La2Au in Pnnm, on the lattice of La2Ir by WC → DOS near EF (about ±0.4 eV) 1.602 states/eV per atom
cubic ScSb (100)/hexagonal WB2 (10-12) interface by r2SCAN+rVV10 → work of separation (WoS) 2.06 J/m2, minimum interfacial distance 2.38 Å, work function difference (ScSb minus WB2) -0.50 eV
Si8C3F22 in #5 by DFT-HSE06 → calculated band gap 7.8 eV
Ag2ZnSiTe4 in #82 by r2SCAN's bands fitted to HSE06's (with spin-orbit coupling) → HSE06 band gap of the underlying bands, including spin–orbit coupling 1.37 eV